Simulation summary

formula & symmetry & method & result \\
\hline
Sr4In3Ga & Pmm2 & r2SCAN meta-GGA & cell volume V 274.3 Å³; number of atoms in the cell 8 \\
SnSi3O8 & C2 & DFT (PBE) & volume of the unit cell 371.1 Å³; number of formula units Z 2 \\
SrLaCoH6 & F-43m & PET-OMat-S (machine-learned potential) & volume of the unit cell 397.9 Å³; number of atoms in the cell 36 \\
Hf2ZrCN2 & I4/mmm & r2SCAN meta-GGA & conventional cell volume 144.9 Å³; number of atoms in the cell 12; volume per atom 12.08 Å³ \\
Ba2GaSbS5 & Pnma & r2SCAN+rVV10 & unit cell volume 965.2 Å³; number of formula units Z 4; volume per atom 26.81 Å³ \\
Ba4AlSn3 & Pmm2 & PET-MAD-S 1.6 (machine-learned potential) & volume of the conventional unit cell 313.7 Å³; number of formula units Z 1 \\
OsPdAs & F-43m & optB86b-vdW & volume of the unit cell 193.7 Å³; number of formula units Z 4 \\
C8H9CuF8N4Sb & P4/nmm & r2SCAN+rVV10 & cell volume V (62 atoms) 626.2 Å³; volume per atom 10.10 Å³ \\